Calculated properties

Task: estimate the DFT (r2SCAN) result for Cu(O2)(SeO3) (space group P21/c).
Answer: mean Bader basin volume (Cu) 10.7 Å³, mean Bader basin volume (Se) 14.3 Å³ and mean Bader basin volume (O) 13.2 Å³

Q: What does r2SCAN+SOC give for La2RuPd(110) surface (space group Fm-3m) (slab thickness = 12.6 Å)?
A: The density of states within about 0.2 eV of the Fermi level is 0.695 states/eV per atom.

Task: estimate the DFT (r2SCAN) result for Y2Ag3Si (space group Fmmm).
Answer: calculated band gap 0.00 eV

Task: estimate the DFT (r2SCAN) result for Nb2RuAu (space group P4/mmm).
Answer: elastic constant (C11) 289 GPa, elastic constant (C12) 211 GPa, elastic constant (C13) 168 GPa, elastic constant (C33) 369 GPa, elastic constant (C44) 134 GPa and elastic constant (C66) 137 GPa

Q: What does r2SCAN+rVV10 give for Rb2LiAlP2 (space group Ibam)?
A: The electron effective mass is 0.52 electron masses.

Q: What does hybrid DFT (HSE06) give for C12H4Cl8CrN2 (space group C2/c)?
A: The calculated band gap is 2.12 eV.

Task: estimate the r2SCAN with HSE06 band edges result for the point defect N_O in Sm2Ti2O5S2 (space group I4/mmm) (8g (0, 0.5, 0.1), in the defect's most favourable growth limit).
Answer: formation energy with Fermi level in mid gap 1.31 eV

Task: estimate the DFT (r2SCAN) result for ordered K1.5Na0.5F3 (space group C2/c).
Answer: hole mass (at 9° from [101]) 47 m_e

Task: estimate the DFT (r2SCAN) result for La3Ti2O7(101) surface (space group I4/mmm) (terminated by half a layer of La, with O, La and O beneath).
Answer: surface energy 1.06 J/m²

Task: estimate the DFT (r2SCAN) result for W2Ta3 (space group C2/m).
Answer: lowest optical phonon at the zone centre (negative if imaginary) 110.1 cm⁻¹

Q: What does DFT (r2SCAN) give for Sr9Cd4Bi9 (space group Pbam)?
A: The lattice constant a is 13.36 Å, the lattice constant b is 23.59 Å, the lattice constant c is 4.912 Å, the density is 6.694 g/cm³, the mean distance to the nearest neighbour is 3.159 Å and the shortest distance from Cd to its first shell of neighbours is 2.937 Å.
Measurements on it find a density of 6.8 g/cm³ (Ca9Mn4Bi9 type, X-ray diffraction).

Task: estimate the DFT (r2SCAN) result for SiGe9 (space group R3m).
Answer: density 5.027 g/cm³, mean distance to the nearest neighbour 2.438 Å, lattice constant a 3.994 Å, lattice constant c 48.91 Å and mean distance from the Si site to its 4 nearest neighbours 2.424 Å

Q: What does r2SCAN+rVV10 give for RbBiS2 (space group R-3m)?
A: The magnetic moment is 0.00 μB per atom.

Q: What does DFT (r2SCAN) give for Ta4CoAl (space group P4/mcc)?
A: The absorption of a small sphere in water (400 to 700 nm) is 12 μm²/μm³ and the absorption of a small sphere in water (700 to 1350 nm) is 4.0 μm²/μm³.

Q: What does DFT (r2SCAN) give for Ca8ZnGa2 (space group C2/m)?
A: The field gradient Vzz (Zn) is 1.77 ×10²¹ V/m², the field gradient's asymmetry (Zn) is 0.76, the quadrupole coupling size (Zn) is 5.23 MHz, the highest NQR line (Zn) is 1.44 MHz, the field gradient Vzz (Ga) is -4.30 ×10²¹ V/m² and the field gradient's asymmetry (Ga) is 0.75.

Q: What does HSE06 + spin-orbit coupling give for holes in Pd3Ga7 (space group Im-3m)?
A: The Seebeck coefficient at 300 K (doping 1e+18 per cm³) is 2 μV/K, the Seebeck coefficient at 300 K (doping 1e+19 per cm³) is 2 μV/K, the Seebeck coefficient at 300 K (doping 1e+20 per cm³) is 1 μV/K and the Seebeck coefficient at 300 K (doping 1e+21 per cm³) is 1 μV/K.

Task: estimate the DFT (r2SCAN) result for TiTaO4 (space group Cmmm).
Answer: states at Fermi level with spin-orbit coupling 0.37 per eV per atom and cohesive energy with spin-orbit coupling 7.04 eV/atom

Q: What does DFT (r2SCAN) give for MnPt7Si2 (space group I4/mmm) (uniaxial strain ∥ [001]: -2%)?
A: The magnetic moment is 0.46 μB per atom.

Task: estimate the r2SCAN+rVV10 result for C3H9ClN4O7 (space group P-1).
Answer: elastic constant (C45) 1.4 GPa, elastic constant (C46) -1.0 GPa and elastic constant (C56) -1.8 GPa

Q: What does DFT (r2SCAN) give for VMnPd6 (space group P4/mmm)?
A: The mean Bader basin volume (V) is 10.0 Å³, the mean Bader basin volume (Mn) is 11.0 Å³ and the mean Bader basin volume (Pd) is 16.1 Å³.

Task: estimate the r2SCAN + spin-orbit coupling result for holes in Ag2HgSnTe2Se2 (space group Fmm2) (remark: The undoped crystal's own electrons and holes change the coefficient by 10 μV/K or more up to 10¹⁹ per cm³ at 300 K, up to 10²⁰ at 600 K and up to 10²⁰ at 900 K, and the second set's often at heavier doping and lower temperature too. Those values, of which some even have their sign reversed, hang on the overlap, and on giving electrons and holes the same relaxation time. r2SCAN can close a real gap. HSE06 gives these bands a gap of 0.12 eV).
Answer: Seebeck coefficient at 900 K (doping 1e+18 per cm³) -36 μV/K, Seebeck coefficient at 900 K (doping 1e+19 per cm³) -21 μV/K, Seebeck coefficient at 900 K (doping 1e+20 per cm³) 114 μV/K and Seebeck coefficient at 900 K (doping 1e+21 per cm³) 120 μV/K

Q: What does DFT (r2SCAN) give for Sc4MgC2Sb (space group P-6m2)?
A: The band centre from the Fermi level (filled shells, Sb 5p) is -3.26 eV.

Q: What does hybrid DFT (HSE06) give for Hg2Sn2STe3 (space group Pmmm) (keeping the Pb2Sn2STe3 lattice)?
A: The calculated band gap is 0.00 eV.

Q: What does r2SCAN+rVV10 give for SnGeO3 (space group R-3) (at T = 300 K)?
A: The cubic forces at classical thermal displacements percent of harmonic is 14, the four phonon percent of heat carrying phonons scattering is 2 and the tunnelling percent of conductivity is 1.